Computed values

- triclinic KAg2GeF8 (P-1, #2): r2SCAN separation of the two highest valence bands in the VBM spin channel 0.18 eV
- rhombohedral YMoF6 (yttrium molybdenum fluoride) (R-3, #148): r2SCAN+U separation of the two highest valence bands in the VBM spin channel 0.01 eV
- monoclinic Sr2PaCl8 (strontium protactinium chloride) (C2/m, #12): r2SCAN+rVV10 separation of the two highest valence bands in the VBM spin channel 2.53 eV, ΔE to VB top of opposite spin 2.53 eV
- trigonal HgPuSnCl6 (mercury plutonium tin chloride) (P312, #149): r2SCAN+rVV10 separation of the two highest valence bands in the VBM spin channel 0.16 eV
- triclinic Cu2NiTaO6 (copper nickel tantalum oxide) (P1, #1): r2SCAN+U separation of the two highest valence bands in the VBM spin channel 0.41 eV
- Ta2NbO6 (P42/mnm): r2SCAN separation of the two highest valence bands in the VBM spin channel 0.00 eV
- AgNpO2(SeO3) (P-1): r2SCAN separation of the two highest valence bands in the VBM spin channel 0.00 eV, ΔE to VB top of opposite spin 0.64 eV
- trigonal Na2Tl3RhF9 (sodium thallium rhodium fluoride) (P-3m1, #164): r2SCAN separation of the two highest valence bands in the VBM spin channel 0.05 eV
- monoclinic SmCu2O4 (samarium copper oxide) (C2/c, #15): r2SCAN separation of the two highest valence bands in the VBM spin channel 0.76 eV
- Ni2CoTi3(PO4)6 (P1): r2SCAN+U separation of the two highest valence bands in the VBM spin channel 0.21 eV, ΔE to VB top of opposite spin 0.82 eV
- orthorhombic Mg14FeCrO16 (magnesium iron chromium oxide) (Pmmm, #47): r2SCAN+U separation of the two highest valence bands in the VBM spin channel 1.57 eV
- rhombohedral Mg2NbMoO6 (magnesium niobium molybdenum oxide) (R3, #146): r2SCAN+U separation of the two highest valence bands in the VBM spin channel 0.01 eV
- trigonal GdHoCu2O4 (gadolinium holmium copper oxide) (P-3m1, #164): r2SCAN separation of the two highest valence bands in the VBM spin channel 0.00 eV
- rhombohedral GaCr3HfSe8 (gallium chromium hafnium selenide) (R3m, #160): r2SCAN separation of the two highest valence bands in the VBM spin channel 0.00 eV
- monoclinic Rb3La2CeTe6 (rubidium lanthanum cerium telluride) (C2/m, #12): r2SCAN+rVV10 separation of the two highest valence bands in the VBM spin channel 0.82 eV, ΔE to VB top of opposite spin 0.79 eV
- triclinic CaZnMn(AsO4)2(OH)·H2O (P1, #1): r2SCAN+U separation of the two highest valence bands in the VBM spin channel 0.50 eV
- BaAg2RuCl8 (P-1): r2SCAN+rVV10 separation of the two highest valence bands in the VBM spin channel 0.00 eV
- trigonal EuCuTeO6 (P-31c, #163): r2SCAN separation of the two highest valence bands in the VBM spin channel 0.00 eV
- monoclinic NbWO5 (niobium tungsten oxide) (C2/c, #15): r2SCAN+U separation of the two highest valence bands in the VBM spin channel 0.06 eV
- triclinic Na3Ag2HP4O14 (P-1, #2): r2SCAN separation of the two highest valence bands in the VBM spin channel 0.00 eV
- monoclinic Li6CoFe(CO3)2(PO4)2 (Pm, #6): r2SCAN+U separation of the two highest valence bands in the VBM spin channel 1.04 eV
- NaCu2AuCl8 (P2/m): r2SCAN+rVV10 separation of the two highest valence bands in the VBM spin channel 0.00 eV
- rhombohedral ScIn2VO6 (scandium indium vanadium oxide) (R3, #146): r2SCAN+U separation of the two highest valence bands in the VBM spin channel 0.03 eV
- trigonal AcMnIO6 (P312, #149): r2SCAN separation of the two highest valence bands in the VBM spin channel 0.08 eV
- orthorhombic BaCe2CoN4 (barium cerium cobalt nitride) (Cmcm, #63): r2SCAN separation of the two highest valence bands in the VBM spin channel 0.00 eV
- monoclinic BaCeCl5 (barium cerium chloride) (C2/c, #15): r2SCAN+U separation of the two highest valence bands in the VBM spin channel 0.00 eV, ΔE to VB top of opposite spin 1.39 eV
- monoclinic K3Pu(PO4)2 (P21/m, #11): r2SCAN separation of the two highest valence bands in the VBM spin channel 0.00 eV, ΔE to VB top of opposite spin 2.87 eV
- orthorhombic MnTiO3 (manganese titanium oxide) (Cmcm, #63): r2SCAN+U separation of the two highest valence bands in the VBM spin channel 0.72 eV
- monoclinic Na2MnHfS4 (sodium manganese hafnium sulfide) (P2/m, #10): r2SCAN separation of the two highest valence bands in the VBM spin channel 0.48 eV
- monoclinic K3Sc2NpTe6 (potassium scandium neptunium telluride) (C2/m, #12): r2SCAN+rVV10 separation of the two highest valence bands in the VBM spin channel 0.18 eV
- KNaCoO3 (C2/c): r2SCAN+U separation of the two highest valence bands in the VBM spin channel 0.00 eV
- 8H-Ba2CrTaO6: r2SCAN+U separation of the two highest valence bands in the VBM spin channel 0.00 eV